DFT results

P63/mcm Zr5Si3(0001) on Pnma ZrGe(001) / r²SCAN+rVV10 / ideal work of separation (W_sep): 3.02 J m-2 / shortest interatomic distance across the interface: 2.59 angstrom / work function difference (film minus the substrate): -0.79 eV
rhombohedral Ni3S2(21-31)/orthorhombic TiSi(110) interface / r²SCAN+rVV10 / ideal work of separation (W_sep): 1.85 J m-2 / shortest interatomic distance across the interface: 2.19 angstrom / work function difference (film minus the substrate): 1.22 eV
tetragonal Ba2CaWO6(112)/cubic ZnTe(110) interface / r²SCAN+rVV10 / ideal work of separation (W_sep): 0.766 J m-2 / shortest interatomic distance across the interface: 1.90 angstrom / interfacial dipole shift: -0.955 eV
I4/mmm Bi2O2Te(112) on Pnma GeS(100) / r²SCAN+rVV10 / ideal work of separation (W_sep): 0.440 J m-2 / shortest interatomic distance across the interface: 3.05 angstrom
hexagonal Hf2S(0001)/cubic ZnTe(110) interface / r²SCAN+rVV10 (remark: this method failed a lab check: work of separation) / ideal work of separation (W_sep): 2.26 J m-2
hexagonal Ta4AlC3(0001)/tetragonal Sr3SiO5(110) interface / r²SCAN+rVV10 (remark: this method failed a lab check: work of separation) / ideal work of separation (W_sep): 1.32 J m-2
F-43m SiC(110) on P-3m1 MgI2(0001) / r²SCAN+rVV10 / ideal work of separation (W_sep): 0.24 J m-2 / shortest interatomic distance across the interface: 3.49 angstrom / interfacial dipole shift: 0.31 eV
orthorhombic Pd3Te2(110)/cubic CoAl(111) interface / r²SCAN+rVV10 / ideal work of separation (W_sep): 3.34 J m-2 / shortest interatomic distance across the interface: 2.39 angstrom / work function difference (film minus the substrate): 0.48 eV